KCrP2Se5S2 in C2 by r2SCAN+rVV10 shifted to the HSE06 gap => computed absorption onset energy minus bandgap 0.00 eV, photon energy hν at the 10 per micron onset of direct absorption 2.94 eV, absorption coefficient at 589 nm from direct transitions 0.00 per μm, η_max of an ideal 0.5 μm thick solar cell (direct transitions only) 9.3 %
triclinic Al2 Au3 Cu4 in P-1 by r2SCAN => unscreened Drude ħω_p 7.01 eV, lowest bare plasma energy over all polarisations 6.35 eV, plasmonic figure of merit −ε′/ε″ at 633 nm 1.2, percentage of solar radiation absorbed by an opaque slab 26 %, light transmittance τ_v of a 10 nm layer 36 %, spectral width of the indefinite-permittivity range 0.00 eV
triclinic Cu6 F11 O1 in P1 by r2SCAN => number of electrons in occupied 3d states per Cu atom 9.1, barycentre of the filled part of the Cu 3d band referenced to the valence band edge E_v -2.34 eV, number of electrons in occupied 2p states per O atom 5.0, barycentre of the filled part of the O 2p band referenced to the valence band edge E_v -2.68 eV, number of electrons in occupied 2p states per F atom 5.7, barycentre of the filled part of the F 2p band referenced to the valence band edge E_v -4.52 eV
orthorhombic Ag2 Se2 Sn1 Te1 in Cmc21, (110) surface, terminated by half a layer of Se, with Ag beneath by r2SCAN+rVV10 => tensile surface stress τ averaged over in-plane directions 0.0 N/m
monoclinic Au1 Ba3 Zn1 in P21/m by r2SCAN => number of electrons in occupied 5p states per Ba atom 6.0, Ba 5p-band center vs. E_F (occupied states) -14.55 eV, number of electrons in occupied 5d states per Au atom 9.9, Au 5d-band center vs. E_F (occupied states) -4.65 eV, number of electrons in occupied 3d states per Zn atom 10, Zn 3d-band center vs. E_F (occupied states) -7.42 eV
tetragonal Ba4 Bi1 I1 Te2 in I4/mmm by WC (remark: doubtful: it includes the strain energy of another functional's geometry) => formation energy per atom -1.6 eV atom⁻¹
triclinic N2 O1 Zr2 in P1 by HSE06 => computed min. direct gap 2.87 eV, computed band gap including spin-orbit coupling 2.80 eV
orthorhombic B2 Ca1 Rh2 in Fddd by HSE06 + spin-orbit coupling => intrinsic Seebeck coefficient at 300 K 3 uV/K, intrinsic Seebeck coefficient at 600 K 7 uV/K, intrinsic Seebeck coefficient at 900 K 13 uV/K